According to PBEsol+DMFT, TiNb2AlC2 (space group P63/mmc) has a Sommerfeld coefficient γ of 4.080 mJ/(mol K²).
At the DFT-r2SCAN level, AgCoCr₄Se₈ (space group F4̄3m) shows an energy above the convex hull of 7 meV atom⁻¹, an E_coh of 3.66 eV/atom, a D(E_F) of 0.45 per eV per atom, a band value of the electronic specific heat coefficient of 14.7 mJ/(mol K²) and a density of 5.68 g cm⁻³.
At the DFT-r2SCAN level, Ti₃CTe₃ (space group P2₁/m) shows an energy above the convex hull of 87 meV atom⁻¹, an E_coh of 4.88 eV/atom, a D(E_F) of 0.37 per eV per atom, a band value of the electronic specific heat coefficient of 6.09 mJ/(mol K²), a density of 6.02 g cm⁻³ and a heat of formation with spin-orbit effects included of -0.803 eV/atom.
According to r²SCAN+rVV10, harmonic, AsTe (space group Fm3̄m) has an upper edge divided by lower edge of the lowest-frequency gap in the r2SCAN phonon spectrum (set to 1 without a gap) of 1, a r2SCAN ZPE of 17.8 meV atom⁻¹ and a phonon entropy at 298 K calculated with r2SCAN of 91.6 J/(mol K).